DFT results

1. LiCaP (space group #62): r2SCAN volumetric mass density 2.27 g/cc, energy above the convex hull of competing phases -81 meV per atom, E_coh 3.56 eV atom⁻¹
2. Sb3GaPAs3 (space group #8): PBEsol volumetric mass density 5.564 g/cc, mean nearest-neighbour (NN) spacing 2.572 Å, a 16.31 Å, cell parameter along the b axis 3.916 Å, cell length c 6.580 Å, angle β between the conventional lattice vectors a and c 101.2 deg
3. LiMg2InSb4 (space group #7): r2SCAN volumetric mass density 4.75 g/cc, energy above the convex hull of competing phases 103 meV per atom, E_coh 2.53 eV atom⁻¹
4. CuFeSeS (space group Pmm2): r2SCAN volumetric mass density 4.92 g/cc, energy above the convex hull of competing phases 19 meV per atom, E_coh 3.96 eV atom⁻¹